Calculated properties

formula & symmetry & system & functional & remark & result \\
\hline
SnAlInF$_6$ & Cm & - & r²SCAN and r²SCAN+rVV10 & signs depend on the cell's orientation & lattice contribution to the linear electro-optic coefficient r$_{62}$ -6.44 pm/V; lattice contribution to the linear electro-optic coefficient r$_{13}$ 4.86 pm/V; lattice contribution to the linear electro-optic coefficient r$_{11}$ -3.21 pm/V; lattice contribution to the linear electro-optic coefficient r$_{42}$ -3.85 pm/V; lattice contribution to the linear electro-optic coefficient r$_{23}$ -2.15 pm/V; lattice contribution to the linear electro-optic coefficient r$_{33}$ 1.07 pm/V \\
AlCdSbTe & R3m & interstitial hydrogen atom, growth conditions giving the lowest defect formation energy & r²SCAN+rVV10 with HSE06 band edges & - & formation energy at the VBM for charge state +1 0.99 eV; formation energy at the VBM for charge state -1 2.72 eV \\
phosphorene monolayer on a molybdenum disilicide (110) electrode & - & - & r²SCAN+rVV10 & - & W$_{ad}$ (unrelaxed) 1.67 J/m^2; vertical separation d$_z$ at the interface 2.48 angstrom; contact work function 4.09 eV; vacuum level with the sheet relative to that without it 0.476 eV \\
Y2IrNi & P21/m & (100) surface, 10.4 Å film & optPBE-vdW & - & mean density of states in a window of roughly ±0.2 eV centred on E$_F$ 0.574 states/eV per atom \\
AgAuMg$_2$ & P4/mmm & - & r²SCAN & - & ρλ along the c-axis 9.399 10⁻¹⁶ Ω m²; relative energy vs. the Fm-3m polymorph 14.80 meV per atom \\
Ag$_{10}$Pd$_2$Ba & Fmmm & - & r²SCAN & - & electric field gradient V$_{zz}$ at Ba 2.48 ×10²¹ V/m²; electric field gradient asymmetry η at the barium nucleus 0.99; abs(C$_Q$) for Ba 14.1 MHz; highest-frequency Ba NQR line 8.14 MHz; electric field gradient V$_{zz}$ at Pd 6.31 ×10²¹ V/m²; electric field gradient asymmetry η at the palladium nucleus 0.99 \\
Ti3Cu4 & I4/mmm & +1% uniaxial strain along [001] & rev-vdW-DF2 & - & total magnetic moment per atom 0.1 μ_B/atom \\
BiK$_7$O$_2$ & Cmmm & - & r²SCAN+rVV10 & - & formation enthalpy -0.9 eV/atom \\